First-principles data

Q: What does HSE give for BaSnN2 (space group P4/nmm)?
A: The volume of the unit cell is 141.5 Å³, the number of atoms in the cell is 8 and the volume per atom is 17.69 Å³.

Q: What does PET-OMAD-S (machine-learned potential) give for K2PtBr6 (space group P4/mnc)?
A: The volume of the unit cell is 535.6 Å³ and the number of formula units Z is 2.

Q: What does GGA-PBE give for Lu2InGaO6 (space group P-6m2)?
A: The volume of the unit cell is 129.6 Å³, the number of formula units Z is 1 and the volume per atom is 12.96 Å³.

Task: estimate the r²SCAN+U result for CaBiFe2O6 (space group I4mm).
Answer: volume of the unit cell (Z = 2) 236.0 Å³ and volume per atom 11.80 Å³

Task: estimate the SevenNet-0 (machine-learned potential) result for WC-type MoN (space group P-6m2).
Answer: volume of the unit cell (2 atoms) 20.52 Å³ and volume per atom 10.26 Å³

Q: What does EAM (force field) give for Co6NiPd (space group Pmm2)?
A: The volume of the unit cell (Z = 1) is 93.18 Å³ and the volume per atom is 11.65 Å³.

Task: estimate the N12 result for InGa2As3 (space group P6_3mc).
Answer: volume of the unit cell (Z = 2) 292.4 Å³

Task: estimate the HSE result for Hf6ZnBi2 (space group P-62m).
Answer: volume of the unit cell 197.6 Å³ and number of atoms in the cell 9

Q: What does HSE give for TaMo2W3 (space group P4/mmm)?
A: The volume of the unit cell (Z = 1) is 95.87 Å³ and the volume per atom is 15.98 Å³.

Task: estimate the rigid-ion Morse (force field) result for SiO2 (space group C2/c) (remark: doubtful: it relaxed to a cell whose proportions differ from the given one's by over 8%).
Answer: volume of the unit cell (24 atoms) 318.5 Å³

Task: estimate the GGA-PBEsol result for Hg3Sn2Se2Te3 (space group R3m).
Answer: volume of the unit cell (hexagonal axes) 801.7 Å³ and number of formula units Z 3

Task: estimate the GGA-PBEsol result for YIrGe (space group Pnma).
Answer: volume of the unit cell (12 atoms) 219.0 Å³

Q: What does r²SCAN give for ZrGa3 (space group I4/mmm)?
A: The volume of the unit cell is 137.5 Å³ and the number of formula units Z is 2.

Q: What does GGA-PBEsol give for K3LuBrCl5 (space group P1)?
A: The volume of the unit cell is 319.0 Å³ and the number of atoms in the cell is 10.

Q: What does r²SCAN give for NaScTe2 (space group I4_1/amd)?
A: The volume of the unit cell (16 atoms) is 454.1 Å³.

Q: What does optB86b-vdW give for SiS (space group Cmc2_1)?
A: The volume of the unit cell (8 atoms) is 177.0 Å³.

Task: estimate the GGA-PBEsol result for Mn3Co4Ni5 (space group Pmm2).
Answer: volume of the unit cell (12 atoms) 125.6 Å³ and volume per atom 10.47 Å³

Task: estimate the r²SCAN result for Ba5Pd4As4 (space group Immm).
Answer: volume of the unit cell 724.9 Å³, number of formula units Z 2 and volume per atom 27.88 Å³

Q: What does MACE-MPA-0 (machine-learned potential) give for Y3ScGa2Se6 (space group Cm)?
A: The volume of the unit cell is 589.5 Å³, the number of atoms in the cell is 24 and the volume per atom is 24.56 Å³.

Task: estimate the GGA-PBE result for Zr4W3 (space group P6/mmm).
Answer: volume of the unit cell 139.0 Å³, number of atoms in the cell 7 and volume per atom 19.86 Å³

Q: What does DFT-LDA give for half-Heusler NbFeBi?
A: The volume of the unit cell (Z = 4) is 210.7 Å³ and the volume per atom is 17.56 Å³.

Q: What does OFR2 give for ZrSn2O6 (space group P-31m)?
A: The volume of the unit cell (9 atoms) is 110.0 Å³ and the volume per atom is 12.23 Å³.

Q: What does r²SCAN+rVV10 give for Ta6CN2 (space group P-31c)?
A: The volume of the unit cell is 239.9 Å³, the number of formula units Z is 2 and the volume per atom is 13.33 Å³.

Q: What does r²SCAN+rVV10 give for BiScO2 (space group R-3m)?
A: The volume of the unit cell (hexagonal axes) is 189.7 Å³, the number of atoms in the cell is 12 and the volume per atom is 15.81 Å³.